Computed values

| formula | symmetry | system | theory | remark | result |
|---|---|---|---|---|---|
| HfO2 | - | hafnium-vacancy-assisted migration of hafnium-site silicon, monoclinic, -4 charge state | r2SCAN | this method missed its lab check | barrier height for migration in the [1 -1 -1] direction 4.83 eV |
| Sr3LaCu2O8 | Amm2 | - | r2SCAN | - | Sr 4d projected DOS at the Fermi level (states/eV per Sr atom) 0.012; La 5d projected DOS at the Fermi level (states/eV per La atom) 0.018; La 4f projected DOS at the Fermi level (states/eV per La atom) 0.007; Cu 3d projected DOS at the Fermi level (states/eV per Cu atom) 0.40; O 2p projected DOS at the Fermi level (states/eV per O atom) 0.18 |
| Y3Pt8Zn | R3m | - | r2SCAN | - | theoretical E_g 0.00 eV |
| SrMgTl2Cl6 | R-3 | - | MACE-MPA-0 (machine-learned potential) | without LO-TO splitting | highest-frequency Γ mode without LO–TO splitting 238 cm^-1 |
| Y3Ag4Zn2 | C2/m | - | r2SCAN | - | plasma frequency ω_p 3.95 eV; root mean square (RMS) electron velocity on the Fermi surface 4.43 ×10⁵ m/s; ρλ 15.6 ×10⁻¹⁶ Ω m²; lowest free-carrier plasma energy 3.30 eV; largest principal plasma frequency 4.54 eV; best-axis ρλ 12.4 ×10⁻¹⁶ Ω m² |
| CsPbAsO4 | P21/m | interstitial H, in the growth that favours it most | r2SCAN with HSE06 band edges | further charges may be stable | formation energy at the VBM for charge state +1 -1.51 eV; formation energy at the VBM for charge state 0 2.27 eV; formation energy at the VBM for charge state -1 4.92 eV |
| BaCaF5 | Pmmm | - | r2SCAN | - | D_calc 4.44 g/cm^3 |
| beta-Si3N4 | - | Ge_Si | HSE06 | - | transition level (0/2-) above E_v 4.74 eV; transition level (0/2-) below E_c 1.03 eV |